First-principles data

* NiZnAl4 (I4_1/amd): r²SCAN tensile strain at the peak stress 36 %, ideal tensile strength along c 20.05 GPa
* CuAlOSe (P4/nmm): r²SCAN tensile strain at the peak stress 12 %, ideal tensile strength along c 13.98 GPa